r²SCAN run on NiCaSi2 (space group Cmcm) finished: percent change of axes for 1 percent of volume (a) = 0.47, percent change of axes for 1 percent of volume (b) = 0.23, percent change of axes for 1 percent of volume (c) = 0.30
r²SCAN run on Sn7La3 (space group Cmmm) finished: percent change of axes for 1 percent of volume (a) = 0.22, percent change of axes for 1 percent of volume (b) = 0.60, percent change of axes for 1 percent of volume (c) = 0.18
r²SCAN run on Mo2Ba3O9 (space group R-3c) finished: percent change of axes for 1 percent of volume (a) = 0.27, percent change of axes for 1 percent of volume (c) = 0.46